Compound  Space group  Theory  Result
Ge2O6Zr  P-31m  PET-OMAD-S (machine-learned potential)  lowest zone-centre optic mode frequency (negative when imaginary) 165.9 1/cm; coefficient of linear expansion at room temperature averaged over the three principal axes 4.899 ×10⁻⁶ K⁻¹; macroscopic Grüneisen parameter at room temperature 1.109; CP(T = 300 K) 164.97 J/(mol K); S at 298.15 K 142.20 J/(mol K)
InAlN2  Pmm2  DFT-PBEsol  lowest zone-centre optic mode frequency (negative when imaginary) 79.19 1/cm; coefficient of linear expansion at room temperature averaged over the three principal axes 3.142 ×10⁻⁶ K⁻¹; macroscopic Grüneisen parameter at room temperature 0.682; CP(T = 300 K) 70.76 J/(mol K); S at 298.15 K 69.44 J/(mol K)
Al2As6Ga3In  Pmm2  PET-OMAD-S (machine-learned potential)  lowest zone-centre optic mode frequency (negative when imaginary) 44.64 1/cm; coefficient of linear expansion at room temperature averaged over the three principal axes 4.739 ×10⁻⁶ K⁻¹; macroscopic Grüneisen parameter at room temperature 0.548; CP(T = 300 K) 277.2 J/(mol K); S at 298.15 K 402.0 J/(mol K)
Ge2W  I4/mmm  PET-OMAD-S (machine-learned potential)  lowest zone-centre optic mode frequency (negative when imaginary) 166.9 1/cm; coefficient of linear expansion at room temperature averaged over the three principal axes 8.801 ×10⁻⁶ K⁻¹; linear thermal expansivity normal to the c-axis at room temperature 8.896 ×10⁻⁶ K⁻¹; CTE ∥ c at room temperature 8.610 ×10⁻⁶ K⁻¹; macroscopic Grüneisen parameter at room temperature 1.886; CP(T = 300 K) 71.40 J/(mol K)